| Crystal | Space group | Method | Molar heat capacity at constant volume at 50 K [J/(mol K)] | Molar heat capacity at constant volume at 100 K [J/(mol K)] | Molar heat capacity at constant volume at 200 K [J/(mol K)] | Molar heat capacity at constant volume at 298 K [J/(mol K)] | Molar heat capacity at constant volume at 600 K [J/(mol K)] | Molar heat capacity at constant volume at 1000 K [J/(mol K)] |
|---|---|---|---|---|---|---|---|---|
| CsCa(CO3)F | P-62m | r2SCAN | 36.4 | 77.7 | 112.0 | 128.1 | 153.3 | 165.2 |
| C4H6CdO2S4 | C2/c | r²SCAN+rVV10 | 63 | 122 | 184 | 221 | 299 | 352 |
| perovskite LuMnO3 | - | r²SCAN+U | 15.5 | 39.5 | 78.0 | 97.5 | 116.5 | 121.5 |
| ZnMn3Cr8S16 | R3m | r2SCAN | 90 | 291 | 532 | 613 | 675 | 692 |
| La2NiAlO6 | C2/m | r²SCAN+U | 28 | 79 | 157 | 196 | 233 | 243 |
| WNiP2 | P6_3/mmc | r2SCAN | 14.8 | 41.6 | 73.6 | 86.4 | 96.0 | 98.4 |
| VO(PO4) | P4/n | r²SCAN+rVV10 | 14.7 | 41.3 | 83.3 | 110.6 | 149.8 | 164.5 |
| MnIn(BO3)2 | P-1 | r²SCAN+U | 15 | 55 | 118 | 156 | 211 | 233 |